Simulation summary

## W2C(101)/K2SnCl6(111) interface
r²SCAN+rVV10 with HSE06 band edges results
remark: this method failed a lab check: a barrier's change between two metals on one substrate
electron Schottky barrier: -0.14 eV
hole Schottky barrier: 3.84 eV

## HfMo2 on H-terminated diamond(001)
r²SCAN with HSE06 band edges results
remark: this method failed its lab check
electron Schottky barrier: 4.18 eV
hole Schottky barrier: 1.11 eV

## V3Ge on GaN(0001)
r²SCAN with HSE06 band edges results
remark: this method failed its lab check
electron Schottky barrier: 1.64 eV
hole Schottky barrier: 1.51 eV

## Fm-3m ThP(100) on F-43m ZnSe(110)
r²SCAN+rVV10 with HSE06 band edges results
remark: this method failed a lab check: a barrier's change between two metals on one substrate
electron Schottky barrier: 0.304 eV
hole Schottky barrier: 2.04 eV

## Ti3SiC2 on ZnO(10-10)
r²SCAN with HSE06 band edges results
remark: this method failed its lab check
electron Schottky barrier: -0.02 eV
hole Schottky barrier: 2.52 eV

## HfSi2 on ZnO(10-10)
r²SCAN with HSE06 band edges results
remark: this method failed its lab check
electron Schottky barrier: -0.44 eV
hole Schottky barrier: 2.94 eV

## N in place of Si at the interface of WSi2(110) on Si(001), 1.12×10¹⁴ per cm²
HSE06 hybrid DFT results
remark: another sort of site lies lower; an idealized interface; the same calculation in r2SCAN failed its lab check
Schottky barrier height for electrons, φBn: 0.97 eV
barrier height for hole injection from the contact: 0.18 eV

## Er on Si(001)
r²SCAN with HSE06 band edges results
remark: 4f levels left out
electron Schottky barrier: 0.03 eV
hole Schottky barrier: 1.09 eV
observed: Er on Si: Schottky barrier for electrons 0.33 eV (lightly doped n-type, diode saturation current), Schottky barrier for holes 0.68 eV (p-type Si, not corrected for image force, I-V)

## Pd2B(110)/SrIn2P2(0001) interface
r²SCAN+rVV10 with HSE06 band edges results
remark: this method failed a lab check: a barrier's change between two metals on one substrate
electron Schottky barrier: 0.67 eV
hole Schottky barrier: 0.33 eV

## Pt(110) contact to 1L-h-BN
r²SCAN+rVV10 with HSE06 band edges results
electron Schottky barrier: 2.875 eV
hole Schottky barrier: 2.745 eV

## NbPd3 on AlN(0001)
r²SCAN with HSE06 band edges results
remark: this method failed its lab check
electron Schottky barrier: 3.18 eV
hole Schottky barrier: 2.43 eV

## ZrSi2 on Si(001)
r²SCAN with HSE06 band edges results
electron Schottky barrier: 0.330 eV
hole Schottky barrier: 0.789 eV
observed: ZrSi2 on Si: Schottky barrier for electrons 0.55 eV ((100) face, n-type Si, polycrystalline silicide), Schottky barrier for holes 0.55 eV (p-type Si)